r2SCAN run on barium molybdate(VI) in No. 141, (110) surface, 2 O termination above BaMo, from the bulk band edges finished: surface ionization energy = 7.72 eV
r²SCAN + spin-orbit coupling run on Cu₂PdMn in No. 123 finished: MCA energy = 0.054 meV per magnetic atom, anisotropy field = 0.40 T, κ (magnetic hardness) = 0.44, upper limit of the energy product = 202 kJ/m³, spin magnetization = 1.04 T
r2SCAN run on SnBa₃Ge₂O₈ in No. 164 finished: V_zz(Sn) = -0.81 ×10²¹ V/m², EFG asymmetry (Sn) = 0.00, V_zz(Ge) = -5.62 ×10²¹ V/m², EFG asymmetry (Ge) = 0.00, Ge NQCC (absolute value) = 26.7 MHz, maximum germanium nuclear quadrupole resonance (NQR) frequency = 4.44 MHz
r2SCAN run on CuPd₃Fe₂ in No. 123 finished: imaginary part of the dielectric constant due to interband transitions at 0.5 eV = 36, imaginary part of the dielectric constant due to interband transitions at 0.75 eV = 28, imaginary part of the dielectric constant due to interband transitions at 1 eV = 26, imaginary part of the dielectric constant due to interband transitions at 1.25 eV = 25, imaginary part of the dielectric constant due to interband transitions at 1.5 eV = 24, imaginary part of the dielectric constant due to interband transitions at 2 eV = 24